Simulation summary

When ScRe₅B₃ (space group Fmmm, orthorhombic) is calculated with r²SCAN, the cell volume V (72 atoms) is 853.2 Å³.
We ran HSEsol on Zr₂InC (space group R3m, rhombohedral) and found that its conventional cell volume (hexagonal axes) is 214.2 Å³ and its number of atoms in the cell is 12.